Calculated properties

Compound	Space group	Method	Total spin magnetic moment with spin-orbit coupling [μB per formula unit]
Cs₄Np₃PaS₁₂	Im3̄m	r2SCAN+rVV10	5.60
Au₂RhSc₈	C2/m	r2SCAN	0.97
YSc2Ir	Pnma	r2SCAN	0.13
Ir₂PtV₃	Imma	r2SCAN	0.22
TeY₄Zn	Pnma	r2SCAN	0.26
Rb2Pu3S6	C2/m	r2SCAN+rVV10	13.56
CsGaPt	Cmme	r2SCAN+rVV10	0.18
Ba8In2Sn	C2/m	r2SCAN	1.97